{"compound": "BiInO2", "space_group": "No. 194", "method": "r²SCAN+rVV10", "net magnetic moment μ [μB/atom]": 0.0}
{"compound": "monoclinic CsSnCl3", "method": "r²SCAN+rVV10", "root-mean-square displacement of Cs along one axis at 0 K [Å]": 0.054, "root-mean-square displacement of Sn along one axis at 0 K [Å]": 0.050, "root-mean-square displacement of Cl along one axis at 0 K [Å]": 0.071}
{"compound": "rhombohedral AgTaO3", "space_group": "No. 161", "method": "r²SCAN", "C11 [GPa]": 294, "C12 [GPa]": 115, "C13 [GPa]": 139, "C33 [GPa]": 279, "C44 [GPa]": 67.7, "C14 [GPa]": -18.5}
{"compound": "LiSrAl3N4", "space_group": "No. 2", "method": "r²SCANh", "theoretical direct band gap [eV]": 4.37}
{"compound": "Y2BC (40-3) surface", "space_group": "No. 12", "method": "r²SCAN+rVV10", "vacuum work function [eV]": 3.2}
{"compound": "Y4N3", "space_group": "No. 139", "method": "r²SCAN", "unscreened free-carrier plasma energy ħω_p [eV]": 3.29, "minimum unscreened ħω_p over polarizations [eV]": 3.15, "lowest plasmon excitation energy [eV]": 12.78, "solar absorptance α_s (opaque) [%]": 62, "daylight transmittance of a 10 nm film [%]": 65, "width of the hyperbolic frequency range [eV]": 0.00}
{"compound": "TaAgZn2", "space_group": "No. 123", "method": "r²SCAN", "L* value": 76, "a* value": 2, "b*": 8, "chroma C*": 8}
{"compound": "zinc-blende BeSe", "space_group": "F-43m", "method": "Boltzmann equation in r²SCAN", "relative coherence contribution to the lattice thermal conductivity at 300 K (BTE, r2SCAN) [%]": 0.00, "ratio of κ_L in the most conductive direction to that in the least conductive at 300 K (Boltzmann transport, r²SCAN)": 1.00, "worst-direction phonon thermal conductivity k_ph at 300 K (Boltzmann transport, r2SCAN) [W m⁻¹ K⁻¹]": 100.14, "mean fractional phonon linewidth at T = 300 K from r²SCAN Boltzmann transport calculations [%]": 0.20, "average κ_L (r2SCAN, 300 K) [W m⁻¹ K⁻¹]": 100.1}
{"compound": "Zn4O(AsO4)2", "space_group": "No. 14", "system": "Zn monovacancy (V_Zn), site 4e at 0.29 0.74 0.96", "method": "HSE", "(+2/+3) charge transition level above the VBM [eV]": 0.10, "(+2/+3) charge transition level below the CBM [eV]": 3.70, "(0/+2) charge transition level above the VBM [eV]": 0.73, "(0/+2) charge transition level below the CBM [eV]": 3.07, "(-1/0) charge transition level above the VBM [eV]": 1.15, "(-1/0) charge transition level below the CBM [eV]": 2.65}
{"compound": "CaHPO4·2H2O", "space_group": "No. 9", "method": "r²SCAN+rVV10", "in-plane electron effective mass [m₀]": 0.51, "electron density-of-states effective mass [m₀]": 0.50, "N_c at 300 K [per cm³]": 9e+18, "splitting between the lowest and second-lowest conduction bands [eV]": 1.78, "m_h* [m₀]": 12, "hole effective mass parallel to the layers [m₀]": 8.0}
{"compound": "La2NiS", "space_group": "No. 63", "method": "r²SCAN", "magnitude of the S quadrupole coupling constant [MHz]": 1.29, "highest-frequency S NQR line [MHz]": 0.690}
{"compound": "Cs3RhH6", "space_group": "No. 225", "method": "r²SCAN", "CBM effective mass [m₀]": 0.59}
{"compound": "LiN3", "space_group": "No. 12", "system": "O substituting for N (O_N), site 4i at 0.38 0 0.26", "method": "r²SCAN with HSE06 band edges", "E_ZPL (electron capture, initial charge 0) [eV]": 2.72, "lattice reorganization energy λ (e⁻ capture, initial q = 0) [eV]": 2.15, "mean phonon energy ħω for electron capture at q = 0 [meV]": 89, "configuration-coordinate crossing-point barrier for electron capture by the 0 charge state [eV]": 0.04}
{"compound": "Tl2TaBr2Cl4", "space_group": "No. 12", "method": "r²SCAN+rVV10", "effective mass of electrons at an angle of 5° to the normal of the (100) plane [m₀]": 1.7, "m_e*[010] [m₀]": 1.8, "electron effective mass m_e* at 5° from c [m₀]": 2.2}
{"compound": "stillwellite-type LaGeBO5", "space_group": "No. 144", "method": "r²SCAN", "hole effective mass along the c axis [m₀]": 0.91}
{"compound": "Zr3MnRu2", "space_group": "No. 123", "method": "r²SCAN", "remark": "With all its spins parallel, the crystal lies 8.0 meV per spin above this order in r2SCAN, which is far less than in the model. So its spins don't follow the model, and none of these values can be relied on", "average spin moment per Mn atom including induced moments [μB]": 1.73}